DFT results

| crystal | space group | theory | result |
|---|---|---|---|
| Ba2TiVO6 | P4/mmm | SevenNet-0 (machine-learned potential) | unit cell volume (10 atoms) 130.2 Å³ |
| Sc2ZrN3 | Immm | BEEF-vdW | unit cell volume 140.8 Å³; number of atoms in the cell 12; volume per atom 11.73 Å³ |
| CdMgS2 | P3m1 | GGA-PBEsol | unit cell volume 94.65 Å³; number of formula units Z 1 |
| Ca3Fe2O4Cl2 | I4/mmm | PET-OMat-S (machine-learned potential) | unit cell volume (Z = 2) 341.1 Å³ |
| Pb2Sn2SeS3 | I4/mmm | PET-MAD-S 1.6 (machine-learned potential) | unit cell volume (16 atoms) 423.2 Å³; volume per atom 26.45 Å³ |
| Bi2O2Se | I4/mmm | PET-MAD-S 1.6 (machine-learned potential) | unit cell volume 185.6 Å³; number of formula units Z 2 |
| Mg2Hf2Zr | I4/mmm | PET-OMAD-S (machine-learned potential) | unit cell volume (10 atoms) 217.9 Å³; volume per atom 21.79 Å³ |
| CdAl4Sb4Te | R3m | r²SCAN | unit cell volume (hexagonal axes) 913.6 Å³; number of atoms in the cell 30 |